Computed values

crystal, space group, system, method, remark, result
Ta18.5Zr11.8O69.7 glass, -, -, r2SCAN+rVV10, a learned potential made the glass, mass per unit volume 6.822 g/cm^3; Young's modulus 102 GPa; mean number of nearest neighbours around a cation 5.98; average distance between bonded atoms 2.035 angstrom; formation energy per atom -3.25 eV per atom
cubic MnCo, Pm-3m, -, DFT-r2SCAN, -, crystal density 8.25 g/cm^3; signed distance to the hull of all other phases (positive above) 71 meV/atom; cohesive energy (E_coh) 4.10 eV per atom; DOS at the Fermi level 0.74 per eV per atom
amorphous Si87B13 oxide, -, -, r2SCAN+rVV10, a learned potential made the glass, mass per unit volume 2.155 g/cm^3; Young's modulus 61.120 GPa; mean number of nearest neighbours around a cation 3.862; average distance between bonded atoms 1.595 angstrom; formation energy per atom -2.921 eV per atom
monoclinic GaAlSTe2, Cc, -, DFT-r2SCAN, -, crystal density 4.338 g/cm^3; mean nearest-neighbor separation 2.390 angstrom; lattice parameter a 6.997 angstrom; b-axis lattice constant 12.33 angstrom; lattice parameter c 7.182 angstrom; angle between the a and c axes of the conventional cell 108.4 °
rhombohedral Pt3S5Se, R3, -, r2SCAN+rVV10, -, crystal density 7.928 g/cm^3; mean nearest-neighbor separation 2.402 angstrom; lattice parameter a 6.203 angstrom; lattice parameter c 15.54 angstrom; mean distance d_avg of the 6 nearest atoms from the Pt site 2.412 angstrom
"iron-zirconium-boron-carbon glass (65 at.% Fe, 15 at.% Zr, 11 at.% B and 9 at.% C)", -, -, DFT-r2SCAN, a learned potential made the glass, mass per unit volume 7.118 g/cm^3; formation energy per atom 0.001 eV per atom
trigonal ZrBe2C2, P-3m1, -, DFT-r2SCAN, -, crystal density 4.70 g/cm^3; signed distance to the hull of all other phases (positive above) 70 meV/atom; cohesive energy (E_coh) 6.21 eV per atom; DOS at the Fermi level 0.06 per eV per atom
monoclinic YSO, C2/m, "Cm-type order, 54% pairs of dissimilar atoms", DFT-PBEsol, -, crystal density 4.409 g/cm^3; mean nearest-neighbor separation 2.175 angstrom